Computed values

HSE predicts that ZnAl2SiP4 [I-42m, #121] has a theoretical E_gap of 2.15 eV.
LDA gives ordered TiPtPdIn0.5Al0.5 [P-4m2, #115] a theoretical E_gap of 0.00 eV.
HSE gives KTl2YBr6 [R3] a theoretical E_gap of 4.89 eV.
HSE gives CsNa2VSe4 [I-42m, #121] a theoretical E_gap of 1.96 eV.
r²SCAN predicts that Li2AgPSe4 [I-42m] has a theoretical E_gap of 1.66 eV.
HSE predicts that ZnSiP [C2/m] has a theoretical E_gap of 0.37 eV.
HSE gives FrLiMnS2 [I-4m2, #119] a theoretical E_gap of 3.46 eV.
HISS gives GaAl5P5As [Cm] (+1% biaxial strain in the (001) plane) a theoretical E_gap of 2.48 eV.